{"formula": "Pb2SnS3", "sg": "Pmmn", "xc": "HISS", "energy relative to the Immm phase [meV/atom]": -16.26}